Task: estimate the r2SCAN result for Mn4Al13Si4 [F-43m].
Answer: E<sub>hull</sub> 48 meV/atom, cohesive energy E<sub>c</sub> 3.87 eV atom⁻¹, total DOS at the Fermi energy 0.24 per eV per atom, bare electronic specific heat coefficient γ 11.6 mJ/(mol K²) and density 3.64 g/cm^3

Q: What does r2SCAN give for Y<sub>2</sub>Co<sub>2</sub>In [Cmmm]?
A: The E<sub>hull</sub> is 13 meV/atom, the cohesive energy E<sub>c</sub> is 4.36 eV atom⁻¹, the total DOS at the Fermi energy is 0.51 per eV per atom, the bare electronic specific heat coefficient γ is 5.95 mJ/(mol K²) and the density is 6.48 g/cm^3.

Q: What does r2SCAN give for La<sub>2</sub>ScAg [P4mm]?
A: The E<sub>hull</sub> is 38 meV/atom, the cohesive energy E<sub>c</sub> is 3.79 eV atom⁻¹, the total DOS at the Fermi energy is 0.86 per eV per atom, the bare electronic specific heat coefficient γ is 8.12 mJ/(mol K²) and the density is 6.20 g/cm^3.

Q: What does r2SCAN give for Mg4PdAg5 [C2/m]?
A: The E<sub>hull</sub> is 32 meV/atom, the cohesive energy E<sub>c</sub> is 2.78 eV atom⁻¹, the total DOS at the Fermi energy is 0.30 per eV per atom, the bare electronic specific heat coefficient γ is 7.0 mJ/(mol K²) and the density is 7.10 g/cm^3.